First-principles data

HoGa (Cmcm); r²SCAN; unscreened intraband plasma energy: 3.30 eV; unscreened plasma energy (minimum over polarisation directions): 2.68 eV; lowest plasmon frequency: 13.73 eV; percentage of solar radiation absorbed by an opaque slab: 51 %; luminous transmittance T_lum for a 10 nm thin film: 33 %; spectral extent of optical hyperbolicity: 0.00 eV